Simulation summary

[r2SCAN + spin-orbit coupling] K2PbP4O12 [I-4, #82], hole carriers: highest power factor normalised by the relaxation time at room temperature = 4.8 ×10¹⁰ W/(m K² s), highest power factor normalised by the relaxation time at 600 K = 11 ×10¹⁰ W/(m K² s), highest power factor normalised by the relaxation time at 900 K = 13 ×10¹⁰ W/(m K² s)
[r2SCAN + spin-orbit coupling] MgPSeS2 [C2/m, #12], n-type carriers: highest power factor normalised by the relaxation time at room temperature = 12 ×10¹⁰ W/(m K² s), highest power factor normalised by the relaxation time at 600 K = 32 ×10¹⁰ W/(m K² s), highest power factor normalised by the relaxation time at 900 K = 53 ×10¹⁰ W/(m K² s)
[r2SCAN + spin-orbit coupling] Pr-Ag-Pb compound PrAgPb [P63mc, #186], n-type carriers (remark: The undoped crystal's own electrons and holes change the coefficient by 10 μV/K or more up to 10²¹ per cm³ at 300 K, up to 10²¹ at 600 K and up to 10²¹ at 900 K, and the second set's often at heavier doping and lower temperature too. Those values hang on the overlap, and on giving electrons and holes the same relaxation time. r2SCAN can close a real gap. In the DFT code and without spin-orbit coupling, HSE06 gives these bands no gap): highest power factor normalised by the relaxation time at room temperature = 4.7 ×10¹⁰ W/(m K² s), highest power factor normalised by the relaxation time at 600 K = 13 ×10¹⁰ W/(m K² s), highest power factor normalised by the relaxation time at 900 K = 19 ×10¹⁰ W/(m K² s)
[HSE06 + spin-orbit coupling] stannite-type copper magnesium tin sulfide, n-type carriers: maximum power factor divided by relaxation time at 600 K with a Seebeck coefficient magnitude of at least 100 μV/K = 4.9 ×10¹⁰ W/(m K² s), maximum power factor divided by relaxation time at 900 K with a Seebeck coefficient magnitude of at least 100 μV/K = 9.6 ×10¹⁰ W/(m K² s)
[HSE06 + spin-orbit coupling] Cu4TiTe4 [I-42m], holes: highest power factor normalised by the relaxation time at room temperature = 12 ×10¹⁰ W/(m K² s), highest power factor normalised by the relaxation time at 600 K = 30 ×10¹⁰ W/(m K² s), highest power factor normalised by the relaxation time at 900 K = 44 ×10¹⁰ W/(m K² s)
[HSE06 + spin-orbit coupling] Sr2MgSbAs [Cmc21, #36], n-type carriers: maximum power factor divided by relaxation time at 600 K with a Seebeck coefficient magnitude of at least 100 μV/K = 14 ×10¹⁰ W/(m K² s)
[HSE06 + spin-orbit coupling] MgAu2O4 [I41/a], holes: highest power factor normalised by the relaxation time at room temperature = 52 ×10¹⁰ W/(m K² s), highest power factor normalised by the relaxation time at 600 K = 89 ×10¹⁰ W/(m K² s), highest power factor normalised by the relaxation time at 900 K = 110 ×10¹⁰ W/(m K² s)
[r2SCAN + spin-orbit coupling] Sr4SbNTe [Cmcm, #63], hole carriers (remark: The undoped crystal's own electrons and holes change the coefficient by 10 μV/K or more up to 10¹⁹ per cm³ at 900 K, and the second set's often at heavier doping and lower temperature too. Those values hang on the gap, and on giving electrons and holes the same relaxation time. r2SCAN usually makes a gap too narrow. HSE06 gives these bands a gap of 1.09 eV): maximum power factor divided by relaxation time at room temperature with a Seebeck coefficient magnitude of at least 100 μV/K = 7.0 ×10¹⁰ W/(m K² s)
[r2SCAN + spin-orbit coupling] Sr3Al2MoO9 (strontium aluminum molybdenum oxide) [P-3m1, #164], hole carriers: highest power factor normalised by the relaxation time at room temperature = 22 ×10¹⁰ W/(m K² s), highest power factor normalised by the relaxation time at 600 K = 53 ×10¹⁰ W/(m K² s), highest power factor normalised by the relaxation time at 900 K = 71 ×10¹⁰ W/(m K² s)
[HSE06 + spin-orbit coupling] Y3Cu3Sb4 [I-43d], holes: highest power factor normalised by the relaxation time at room temperature = 9.2 ×10¹⁰ W/(m K² s), highest power factor normalised by the relaxation time at 600 K = 23 ×10¹⁰ W/(m K² s), highest power factor normalised by the relaxation time at 900 K = 38 ×10¹⁰ W/(m K² s)
[HSE06 + spin-orbit coupling] Ca3P2 [C2/m], electrons: highest power factor normalised by the relaxation time at room temperature = 17 ×10¹⁰ W/(m K² s), highest power factor normalised by the relaxation time at 600 K = 36 ×10¹⁰ W/(m K² s), highest power factor normalised by the relaxation time at 900 K = 48 ×10¹⁰ W/(m K² s)
[r2SCAN + spin-orbit coupling] Cu2InGaTe2Se2 [C2, #5], n-type carriers (remark: The undoped crystal's own electrons and holes change the coefficient by 10 μV/K or more up to 10¹⁸ per cm³ at 600 K and up to 10¹⁹ at 900 K, and the second set's often at heavier doping and lower temperature too. Those values hang on the gap, and on giving electrons and holes the same relaxation time. r2SCAN usually makes a gap too narrow. HSE06 gives these bands a gap of 0.84 eV): maximum power factor divided by relaxation time at room temperature with a Seebeck coefficient magnitude of at least 100 μV/K = 0.84 ×10¹⁰ W/(m K² s), maximum power factor divided by relaxation time at 600 K with a Seebeck coefficient magnitude of at least 100 μV/K = 2.7 ×10¹⁰ W/(m K² s)
[HSE06 + spin-orbit coupling] barium digermanate (BaGe2O5) [Cmce, #64], n-type carriers: highest power factor normalised by the relaxation time at room temperature = 2.4 ×10¹⁰ W/(m K² s), highest power factor normalised by the relaxation time at 600 K = 7.2 ×10¹⁰ W/(m K² s), highest power factor normalised by the relaxation time at 900 K = 13 ×10¹⁰ W/(m K² s)
[r2SCAN + spin-orbit coupling] TmBi2O4I [P4/mmm], electrons: highest power factor normalised by the relaxation time at room temperature = 2.2 ×10¹⁰ W/(m K² s), highest power factor normalised by the relaxation time at 600 K = 5.8 ×10¹⁰ W/(m K² s), highest power factor normalised by the relaxation time at 900 K = 9.5 ×10¹⁰ W/(m K² s)
[r2SCAN + spin-orbit coupling] Cs2H6TeO6Cl2 [P21/c, #14], n-type carriers: highest power factor normalised by the relaxation time at room temperature = 3.6 ×10¹⁰ W/(m K² s), highest power factor normalised by the relaxation time at 600 K = 7.9 ×10¹⁰ W/(m K² s), highest power factor normalised by the relaxation time at 900 K = 9.8 ×10¹⁰ W/(m K² s)
[HSE06 + spin-orbit coupling] SrCa3Te4 [Cmmm], electrons: highest power factor normalised by the relaxation time at room temperature = 10 ×10¹⁰ W/(m K² s), highest power factor normalised by the relaxation time at 600 K = 28 ×10¹⁰ W/(m K² s), highest power factor normalised by the relaxation time at 900 K = 50 ×10¹⁰ W/(m K² s)
[HSE06 + spin-orbit coupling] InGa2As3 (indium gallium arsenide) [Cc, #9], hole carriers: maximum power factor divided by relaxation time at room temperature with a Seebeck coefficient magnitude of at least 100 μV/K = 5.6 ×10¹⁰ W/(m K² s), maximum power factor divided by relaxation time at 600 K with a Seebeck coefficient magnitude of at least 100 μV/K = 24 ×10¹⁰ W/(m K² s)
[r2SCAN + spin-orbit coupling] CuIn2PS2 [I-4m2, #119], hole carriers (remark: The undoped crystal's own electrons and holes change the coefficient by 10 μV/K or more up to 10¹⁸ per cm³ at 300 K, up to 10¹⁹ at 600 K and up to 10²⁰ at 900 K, and the second set's often at heavier doping and lower temperature too. Those values, of which some even have their sign reversed, hang on the gap, and on giving electrons and holes the same relaxation time. r2SCAN usually makes a gap too narrow. HSE06 gives these bands a gap of 0.97 eV): highest power factor normalised by the relaxation time at room temperature = 13 ×10¹⁰ W/(m K² s), highest power factor normalised by the relaxation time at 600 K = 33 ×10¹⁰ W/(m K² s), highest power factor normalised by the relaxation time at 900 K = 50 ×10¹⁰ W/(m K² s)
[r2SCAN + spin-orbit coupling] Ca2Ag3TaO6 (calcium silver tantalum oxide) [C2/m, #12], n-type carriers: highest power factor normalised by the relaxation time at room temperature = 4.3 ×10¹⁰ W/(m K² s), highest power factor normalised by the relaxation time at 600 K = 12 ×10¹⁰ W/(m K² s), highest power factor normalised by the relaxation time at 900 K = 22 ×10¹⁰ W/(m K² s)
[HSE06 + spin-orbit coupling] diopside-type CaMgGe2O6, hole carriers: highest power factor normalised by the relaxation time at room temperature = 11 ×10¹⁰ W/(m K² s), highest power factor normalised by the relaxation time at 600 K = 18 ×10¹⁰ W/(m K² s), highest power factor normalised by the relaxation time at 900 K = 20 ×10¹⁰ W/(m K² s)
[r2SCAN + spin-orbit coupling] BaSr2Sc2O6 (barium strontium scandium oxide) [I4/mmm, #139], n-type carriers: highest power factor normalised by the relaxation time at room temperature = 5.8 ×10¹⁰ W/(m K² s), highest power factor normalised by the relaxation time at 600 K = 12 ×10¹⁰ W/(m K² s), highest power factor normalised by the relaxation time at 900 K = 17 ×10¹⁰ W/(m K² s)
[HSE06 + spin-orbit coupling] BaTa2O3(PO4)2 [R-3m, #166], hole carriers: highest power factor normalised by the relaxation time at room temperature = 33 ×10¹⁰ W/(m K² s), highest power factor normalised by the relaxation time at 600 K = 43 ×10¹⁰ W/(m K² s), highest power factor normalised by the relaxation time at 900 K = 46 ×10¹⁰ W/(m K² s)
[r2SCAN + spin-orbit coupling] SrCa2Te3 (strontium calcium telluride) [P-3m1, #164], hole carriers: highest power factor normalised by the relaxation time at room temperature = 5.1 ×10¹⁰ W/(m K² s), highest power factor normalised by the relaxation time at 600 K = 13 ×10¹⁰ W/(m K² s), highest power factor normalised by the relaxation time at 900 K = 21 ×10¹⁰ W/(m K² s)
[HSE06 + spin-orbit coupling] KLaPdO3 (potassium lanthanum palladium oxide) [C2/m, #12], hole carriers: highest power factor normalised by the relaxation time at room temperature = 20 ×10¹⁰ W/(m K² s), highest power factor normalised by the relaxation time at 600 K = 32 ×10¹⁰ W/(m K² s), highest power factor normalised by the relaxation time at 900 K = 37 ×10¹⁰ W/(m K² s)
[r2SCAN + spin-orbit coupling] Ba2CaUO6 (barium calcium uranium oxide) [P21/c, #14], hole carriers: highest power factor normalised by the relaxation time at room temperature = 15 ×10¹⁰ W/(m K² s), highest power factor normalised by the relaxation time at 600 K = 15 ×10¹⁰ W/(m K² s), highest power factor normalised by the relaxation time at 900 K = 14 ×10¹⁰ W/(m K² s)
[r2SCAN + spin-orbit coupling] BiRuTe (bismuth ruthenium telluride) [P21/c, #14], hole carriers (remark: The undoped crystal's own electrons and holes change the coefficient by 10 μV/K or more up to 10¹⁹ per cm³ at 600 K and up to 10²⁰ at 900 K, and the second set's often at heavier doping and lower temperature too. Those values, of which some even have their sign reversed, hang on the gap, and on giving electrons and holes the same relaxation time. r2SCAN usually makes a gap too narrow. HSE06 gives these bands a gap of 0.76 eV): maximum power factor divided by relaxation time at room temperature with a Seebeck coefficient magnitude of at least 100 μV/K = 8.9 ×10¹⁰ W/(m K² s)
[r2SCAN + spin-orbit coupling] Sn2Nb2O7 [C2/m], electrons: highest power factor normalised by the relaxation time at room temperature = 17 ×10¹⁰ W/(m K² s), highest power factor normalised by the relaxation time at 600 K = 37 ×10¹⁰ W/(m K² s), highest power factor normalised by the relaxation time at 900 K = 43 ×10¹⁰ W/(m K² s)
[r2SCAN + spin-orbit coupling] CaCuScSe3 (calcium copper scandium selenide) [P21/m, #11], hole carriers (remark: The undoped crystal's own electrons and holes change the coefficient by 10 μV/K or more up to 10¹⁸ per cm³ at 600 K and up to 10¹⁹ at 900 K, and the second set's often at heavier doping and lower temperature too. Those values, of which some even have their sign reversed, hang on the gap, and on giving electrons and holes the same relaxation time. r2SCAN usually makes a gap too narrow. HSE06 gives these bands a gap of 1.21 eV): highest power factor normalised by the relaxation time at room temperature = 11 ×10¹⁰ W/(m K² s), highest power factor normalised by the relaxation time at 600 K = 18 ×10¹⁰ W/(m K² s), highest power factor normalised by the relaxation time at 900 K = 22 ×10¹⁰ W/(m K² s)
[HSE06 + spin-orbit coupling] In3AsTe3 [Cm, #8], hole carriers: highest power factor normalised by the relaxation time at room temperature = 6.6 ×10¹⁰ W/(m K² s), highest power factor normalised by the relaxation time at 600 K = 16 ×10¹⁰ W/(m K² s), highest power factor normalised by the relaxation time at 900 K = 23 ×10¹⁰ W/(m K² s)
[HSE06 + spin-orbit coupling] SrBiS2F [P4/nmm, #129], hole carriers: highest power factor normalised by the relaxation time at room temperature = 16 ×10¹⁰ W/(m K² s), highest power factor normalised by the relaxation time at 600 K = 24 ×10¹⁰ W/(m K² s), highest power factor normalised by the relaxation time at 900 K = 34 ×10¹⁰ W/(m K² s)
[r2SCAN + spin-orbit coupling] Mg2Ir5B2As [P4/mbm, #127], n-type carriers (remark: The undoped crystal's own electrons and holes change the coefficient by 10 μV/K or more up to 10²¹ per cm³ at 300 K, up to 10²¹ at 600 K and up to 10²¹ at 900 K, and the second set's often at heavier doping and lower temperature too. Those values hang on the overlap, and on giving electrons and holes the same relaxation time. r2SCAN can close a real gap): highest power factor normalised by the relaxation time at room temperature = 0.37 ×10¹⁰ W/(m K² s), highest power factor normalised by the relaxation time at 600 K = 0.74 ×10¹⁰ W/(m K² s), highest power factor normalised by the relaxation time at 900 K = 0.76 ×10¹⁰ W/(m K² s)
[r2SCAN + spin-orbit coupling] magnesium hafnate (MgHfO3) [R-3, #148], n-type carriers: highest power factor normalised by the relaxation time at room temperature = 34 ×10¹⁰ W/(m K² s), highest power factor normalised by the relaxation time at 600 K = 43 ×10¹⁰ W/(m K² s), highest power factor normalised by the relaxation time at 900 K = 45 ×10¹⁰ W/(m K² s)